Computed values

crystal, space group, system, method, result
La5AuSn2, #55, -, r2SCAN meta-GGA, La 5d orbital occupancy per atom 2.1; occupied La 5d band center relative to the Fermi level -1.56 eV; La 4f orbital occupancy per atom 0.1; occupied La 4f band center relative to the Fermi level -1.34 eV; Au 5d orbital occupancy per atom 9.4; occupied Au 5d band center relative to the Fermi level -5.20 eV
CaCuW2O8, #2, -, r2SCAN meta-GGA, bulk modulus K 83 GPa
HfSnS3, Pnma, "Al on Hf's site, in the growth that favours it most", r2SCAN+rVV10 with HSE06 band edges, defect formation enthalpy with the Fermi energy at midgap 0.38 eV
Pt5Cu4Ga, #123, -, r2SCAN meta-GGA, electric field gradient Vzz at Ga -4.89 ×10²¹ V/m²; asymmetry parameter η of the Ga EFG tensor 0.00; size of the Ga NMR quadrupolar coupling CQ 20.2 MHz; highest nuclear quadrupole resonance frequency of gallium 10.1 MHz